First-principles data

FeBiDy2O7 (Imma) was studied in r²SCAN+U, where its density equals 8.32 g/cm³ and its energy above competing phases equals 24 meV/atom.

The random-alloy phase of Co2FeGa0.25Si0.75 (Fm-3m) was studied in r2SCAN, where its mean sizes of spin moments in atomic spheres (Co) equals 1.48 μB and its mean sizes of spin moments in atomic spheres (Fe) equals 3.05 μB.